According to DFT (r2SCAN), orthorhombic MnPd$_{14}$Ge (No. 38) has a unit cell volume (32 atoms) of 476.8 Å³ and a volume per atom of 14.90 Å³.